Simulation summary

crystal  space group  method  remark  net moment [μB/formula unit]
Li3Ni2In3O8  F222  r2SCAN  -  0.00
Y2MgTe4  R-3m  r2SCAN+rVV10  -  0.00
LuAuS2  R-3m  PBE  -  0.00
YMnCuP2  I-4m2  LDA  not the ground state  1.60